Calculated properties

formula	symmetry	theory	remark	result
gamma-ZrP (Zr(H2PO4)(PO4)·2H2O)	-	r2SCAN+rVV10	-	11 component of the elastic stiffness tensor in Voigt notation 89.3 GPa; 12 component of the elastic stiffness tensor in Voigt notation 8.1 GPa; 13 component of the elastic stiffness tensor in Voigt notation 12.2 GPa; 22 component of the elastic stiffness tensor in Voigt notation 147 GPa; 23 component of the elastic stiffness tensor in Voigt notation 7.3 GPa; 33 component of the elastic stiffness tensor in Voigt notation 30.9 GPa
MnPd4In	C2/m	r2SCAN meta-GGA	-	46 component of the elastic stiffness tensor in Voigt notation -4.6 GPa
Au4Zn2AlSn	#166	r2SCAN meta-GGA	elastically unstable	11 component of the elastic stiffness tensor in Voigt notation 150 GPa; 12 component of the elastic stiffness tensor in Voigt notation 91.5 GPa; 13 component of the elastic stiffness tensor in Voigt notation 75.2 GPa; 33 component of the elastic stiffness tensor in Voigt notation 87.5 GPa; 44 component of the elastic stiffness tensor in Voigt notation 1.2 GPa; 14 component of the elastic stiffness tensor in Voigt notation -8.7 GPa
TiRu3Ga2	#123	r2SCAN meta-GGA	-	11 component of the elastic stiffness tensor in Voigt notation 378 GPa; 12 component of the elastic stiffness tensor in Voigt notation 150 GPa; 13 component of the elastic stiffness tensor in Voigt notation 158 GPa; 33 component of the elastic stiffness tensor in Voigt notation 370 GPa; 44 component of the elastic stiffness tensor in Voigt notation 105 GPa; 66 component of the elastic stiffness tensor in Voigt notation 124 GPa
KMgRhCl6	P312	r2SCAN+rVV10	-	11 component of the elastic stiffness tensor in Voigt notation 52.6 GPa; 12 component of the elastic stiffness tensor in Voigt notation 21.5 GPa; 13 component of the elastic stiffness tensor in Voigt notation 16.2 GPa; 33 component of the elastic stiffness tensor in Voigt notation 23.4 GPa; 44 component of the elastic stiffness tensor in Voigt notation 10.8 GPa; 15 component of the elastic stiffness tensor in Voigt notation 4.8 GPa
Bi2InTaO7	Imma	r2SCAN meta-GGA	-	44 component of the elastic stiffness tensor in Voigt notation 83.4 GPa; 55 component of the elastic stiffness tensor in Voigt notation 54.8 GPa; 66 component of the elastic stiffness tensor in Voigt notation 77.8 GPa
SrRh2Ga3	#63	r2SCAN meta-GGA	-	11 component of the elastic stiffness tensor in Voigt notation 127 GPa; 12 component of the elastic stiffness tensor in Voigt notation 85.0 GPa; 13 component of the elastic stiffness tensor in Voigt notation 49.2 GPa; 22 component of the elastic stiffness tensor in Voigt notation 160 GPa; 23 component of the elastic stiffness tensor in Voigt notation 80.8 GPa; 33 component of the elastic stiffness tensor in Voigt notation 222 GPa
Sn4Sb2P	#166	r2SCAN+rVV10	-	11 component of the elastic stiffness tensor in Voigt notation 103 GPa; 12 component of the elastic stiffness tensor in Voigt notation 32.2 GPa; 13 component of the elastic stiffness tensor in Voigt notation 28.5 GPa; 33 component of the elastic stiffness tensor in Voigt notation 79.2 GPa; 44 component of the elastic stiffness tensor in Voigt notation 41.7 GPa; 14 component of the elastic stiffness tensor in Voigt notation 13.5 GPa
Ca2Ag3Al	#194	r2SCAN meta-GGA	-	11 component of the elastic stiffness tensor in Voigt notation 110 GPa; 12 component of the elastic stiffness tensor in Voigt notation 41.9 GPa; 13 component of the elastic stiffness tensor in Voigt notation 38.5 GPa; 33 component of the elastic stiffness tensor in Voigt notation 107 GPa; 44 component of the elastic stiffness tensor in Voigt notation 25.5 GPa
YSc5	#8	r2SCAN meta-GGA	-	44 component of the elastic stiffness tensor in Voigt notation 31.3 GPa; 55 component of the elastic stiffness tensor in Voigt notation 39.4 GPa; 66 component of the elastic stiffness tensor in Voigt notation 32.6 GPa; 15 component of the elastic stiffness tensor in Voigt notation -8.6 GPa; 25 component of the elastic stiffness tensor in Voigt notation 8.1 GPa; 35 component of the elastic stiffness tensor in Voigt notation 2.8 GPa
KFeCr2O8	#12	r2SCAN+U	-	46 component of the elastic stiffness tensor in Voigt notation 0.2 GPa
Zr3CoSi3	#12	r2SCAN meta-GGA	-	44 component of the elastic stiffness tensor in Voigt notation 128 GPa; 55 component of the elastic stiffness tensor in Voigt notation 97.7 GPa; 66 component of the elastic stiffness tensor in Voigt notation 107 GPa; 15 component of the elastic stiffness tensor in Voigt notation -4.3 GPa; 25 component of the elastic stiffness tensor in Voigt notation 5.0 GPa; 35 component of the elastic stiffness tensor in Voigt notation 5.8 GPa
C9H10N3O9Sm	#2	r2SCAN+rVV10	-	24 component of the elastic stiffness tensor in Voigt notation -2.4 GPa; 25 component of the elastic stiffness tensor in Voigt notation -0.6 GPa; 26 component of the elastic stiffness tensor in Voigt notation 12.1 GPa; 34 component of the elastic stiffness tensor in Voigt notation -2.5 GPa; 35 component of the elastic stiffness tensor in Voigt notation -2.5 GPa; 36 component of the elastic stiffness tensor in Voigt notation 3.5 GPa
PdPtF6	#14	r2SCAN meta-GGA	-	44 component of the elastic stiffness tensor in Voigt notation 4.7 GPa; 55 component of the elastic stiffness tensor in Voigt notation 10.3 GPa; 66 component of the elastic stiffness tensor in Voigt notation 56.4 GPa; 15 component of the elastic stiffness tensor in Voigt notation -3.0 GPa; 25 component of the elastic stiffness tensor in Voigt notation -2.7 GPa; 35 component of the elastic stiffness tensor in Voigt notation 10.5 GPa
NiV(BO3)2	P-1	r2SCAN+U	-	44 component of the elastic stiffness tensor in Voigt notation 77.3 GPa; 55 component of the elastic stiffness tensor in Voigt notation 82.3 GPa; 66 component of the elastic stiffness tensor in Voigt notation 99.1 GPa; 14 component of the elastic stiffness tensor in Voigt notation -32.4 GPa; 15 component of the elastic stiffness tensor in Voigt notation 3.2 GPa; 16 component of the elastic stiffness tensor in Voigt notation -20.1 GPa
Zn(IO3)2	#4	r2SCAN meta-GGA	-	11 component of the elastic stiffness tensor in Voigt notation 96.0 GPa; 12 component of the elastic stiffness tensor in Voigt notation 24.2 GPa; 13 component of the elastic stiffness tensor in Voigt notation 38.3 GPa; 22 component of the elastic stiffness tensor in Voigt notation 28.7 GPa; 23 component of the elastic stiffness tensor in Voigt notation 31.8 GPa; 33 component of the elastic stiffness tensor in Voigt notation 94.6 GPa